We ran DFT (r2SCAN) on AgCo<sub>2</sub>La<sub>6</sub> in Immm, orthorhombic and found that its plasma frequency is 1.89 eV, its rms Fermi velocity is 2.23 ×10⁵ m/s, its resistivity times mean free path is 33.6 ×10⁻¹⁶ Ω m², its lowest plasma frequency is 1.81 eV, its highest plasma frequency is 1.97 eV and its resistivity times mean free path along best axis is 30.3 ×10⁻¹⁶ Ω m².

We ran DFT (LDA) on I on the S site in GeS<sub>2</sub> (germanium disulfide) in I-42d, tetragonal (1 in 20) (remark: doubtful: it includes the strain energy of another functional's geometry) and found that its substitution energy is 1.01 eV.

We ran r2SCAN+U+rVV10 on Mn<sub>2</sub>AgTl<sub>3</sub>Cl<sub>9</sub> in P-3m1, trigonal and found that its nearest neighbours (Mn–Cl) is 2.43 Å, its nearest neighbours (Ag–Cl) is 2.58 Å and its nearest neighbours (Tl–Cl) is 3.47 Å.

We ran DFT (r2SCAN) on Li<sub>5</sub>NaBr<sub>6</sub> in C2/m, monoclinic and found that its energy above hull is 14 meV/atom, its cohesive energy is 3.15 eV/atom and its density is 3.44 g/cm³.

We ran DFT (PBEsol) on Li<sub>2</sub>MgSiS<sub>4</sub> in I-42m, tetragonal (on the lattice of MgLi2SiSe4) and found that its onset of strong absorption (10 per μm) is 3.682 eV, its reflectance at 589 nm is 15.47 %, its refractive index at 589 nm is 2.296, its extinction coefficient at 589 nm is 0.000, its refractive index at 193 nm is 2.645 and its extinction coefficient at 193 nm is 1.496.

We ran Boltzmann equation in the hybrid HSE06 on ordered Mg<sub>0.25</sub>Hg<sub>0.25</sub>Cd<sub>0.5</sub>Se in I-42m, tetragonal and found that its share of the lattice thermal conductivity that is tunnelling between modes at 300 K by the Boltzmann equation in HSE06 is 3.58 %, its ratio of the best direction's lattice thermal conductivity to the worst's at 300 K by the Boltzmann equation in HSE06 is 1.05, its lattice thermal conductivity in its worst direction at 300 K by the Boltzmann equation in HSE06 is 2.40 W/(m K), its mean width of the phonons, as a share of their frequency, at 300 K by the Boltzmann equation in HSE06 is 2.83 % and its mean lattice thermal conductivity in HSE06 at 300 K is 2.5 W/(m K).

When Nb on the Si site in ZnSiAsP in I2<sub>1</sub>2<sub>1</sub>2<sub>1</sub>, orthorhombic is calculated with r2SCAN with HSE06 band edges, the zero phonon line (electron capture at charge +1) is 1.19 eV, the relaxation energy (electron capture at charge +1) is 0.08 eV, the emission peak if radiative (electron capture at charge +1) is 1.10 eV and the emission width at 300 K (electron capture at charge +1) is 0.15 eV.

We ran DFT (r2SCAN) on DyPd2Ge in Pnma and found that its formation energy is -0.95 eV/atom.

We ran DFT (r2SCAN) on D019 Co<sub>3</sub>W and found that its thermal expansion at 300 K (a) is 8.7 ppm/K, its thermal expansion at 300 K (b) is 8.7 ppm/K and its thermal expansion at 300 K (c) is 8.7 ppm/K.

When VU<sub>3</sub>K<sub>3</sub>Se<sub>8</sub> in R-3m, rhombohedral is calculated with r2SCAN+rVV10, the states at Fermi level with spin-orbit coupling is 0.27 per eV per atom.

When ScPbKCl<sub>6</sub> in P-31c, trigonal is calculated with r2SCAN+rVV10, the field gradient Vzz (Sc) is -0.016 ×10²¹ V/m², the field gradient's asymmetry (Sc) is 0.00, the quadrupole coupling size (Sc) is 0.086 MHz, the highest NQR line (Sc) is 0.018 MHz, the field gradient Vzz (Cl) is -5.52 ×10²¹ V/m² and the field gradient's asymmetry (Cl) is 0.47.

When La2OSe2 in P21/c is calculated with DFT (r2SCAN), the gap slope with pressure is -9.7 meV/GPa, the calculated gap slope with log volume is 0.70 eV, the calculated least direct gap slope with log volume is 0.22 eV and the hydrostatic bulk modulus is 72.2 GPa.

We ran r2SCAN with HSE06's shift on a-Te-Sb-As (31 at.% Sb and 16 at.% As, balance Te) (remark: a learned potential made the glass) and found that its refractive index at 1550 nm is 5.007.

We ran r2SCAN+rVV10 on CsAuPaTe3 in Cmcm and found that its net magnetic moment is 0.00 μB/atom.

We ran HSE06 with spin–orbit coupling on Cu<sub>2</sub>O (cuprous oxide) in Pn-3m, cubic and found that its undoped carriers of each sign (900 K) is 7.9e+14 per cm³.

When Ge5SSe3Te in R3m (at 6 GPa) is calculated with HSEsol+SOC, the volume is 20.3 Å³/atom.